Simulation summary

Ca6SnPbNF (No. 216); r2SCAN; volume of the unit cell (40 atoms): 942.2 Å³; volume per atom: 23.56 Å³
MgP2O6 (P-31m); r2SCAN; unit cell volume: 77.48 Å³; number of formula units Z: 1
SrAlGeH (P3m1); r2SCAN; unit cell volume: 77.67 Å³; number of atoms in the cell: 4
Pd3Te8 (R-3); r2SCAN; unit cell volume (hexagonal axes): 846.1 Å³; number of atoms in the cell: 33
Cu2AlGaS2Se2 (No. 5); HSE06; cell volume V: 325.8 Å³; number of formula units Z: 2
KClO3 (No. 174); r2SCAN; unit cell volume (20 atoms): 442.6 Å³
CuMg2InSe4 (Cm); r²SCAN+rVV10; unit cell volume (16 atoms): 402.1 Å³; volume per atom: 25.13 Å³
Ga3NSb2 (No. 22); PBEsol; volume of the conventional unit cell: 521.0 Å³; number of formula units Z: 4
kesterite Ag2CdSnSe4; r2SCAN; unit cell volume (Z = 2): 448.8 Å³
RuCuAl (No. 216); RPBE; conventional cell volume (Z = 4): 187.6 Å³
CuAl3As2Se2 (No. 115); r²SCAN+rVV10; volume of the unit cell (8 atoms): 176.2 Å³
BeCd3S4 (No. 215); r2SCAN; conventional cell volume: 177.1 Å³; number of atoms in the cell: 8
YIn2S3 (No. 164); WC; volume of the conventional unit cell (6 atoms): 143.5 Å³
BaO (No. 129); r²SCAN+D3(BJ); unit cell volume: 79.71 Å³; number of formula units Z: 2
Bi2RuFeO6 (C2/m); MACE-MPA-0 (machine-learned potential); conventional cell volume (20 atoms): 261.4 Å³
Na2LiLaCl6 (No. 146); r²SCAN+rVV10; unit cell volume (hexagonal axes): 759.0 Å³; number of formula units Z: 3
HfCoPdIn (No. 131); PBEsol; volume of the conventional unit cell: 127.6 Å³; number of formula units Z: 2
Hg4ZnSe5 (R3m); PET-OMAD-S (machine-learned potential); unit-cell volume (hexagonal axes): 824.3 Å³; number of formula units Z: 3
ZrSOI2 (No. 2); rev-vdW-DF2; cell volume (Z = 2): 279.5 Å³; volume per atom: 27.95 Å³
YSc2Ga2N5 (No. 166); PET-OMAD-S (machine-learned potential); cell volume V (hexagonal axes, 30 atoms): 331.4 Å³
MgPb4SnS6 (No. 10); LDA; unit cell volume (Z = 1): 285.5 Å³
Ra3ThHg4 (No. 123); PBEsol; conventional cell volume (Z = 1): 269.2 Å³; volume per atom: 33.65 Å³
LaBi2RuO8 (No. 65); r2SCAN; cell volume V (Z = 2): 367.9 Å³; volume per atom: 15.33 Å³
SrPt (P63/mmc); r2SCAN; volume of the conventional unit cell (Z = 2): 110.2 Å³
SrZrN2 (R-3m); LDA; unit cell volume (hexagonal axes): 168.3 Å³; number of formula units Z: 3
HfSiO4 (No. 65); WC; volume of the conventional unit cell: 122.8 Å³; number of atoms in the cell: 12
VCrSe2 (C2/m); SevenNet-l3i5 (machine-learned potential) (remark: doubtful); volume of the conventional unit cell (8 atoms): 145.0 Å³
La6Fe6P17 (No. 217); PBE; unit cell volume: 1074 Å³; number of formula units Z: 2
Al5In3P2As2Sb4 (No. 8); PBE; unit cell volume: 906.3 Å³; number of atoms in the cell: 32
Cu2Zn2Ge (P-3m1); PBEsol; unit cell volume (5 atoms): 71.29 Å³; volume per atom: 14.26 Å³
Sr3AuIn3Ge2 (No. 189); r2SCAN; unit-cell volume (Z = 1): 234.9 Å³
pyrochlore Nd2Ir2O7; PBE; unit cell volume (88 atoms): 1129 Å³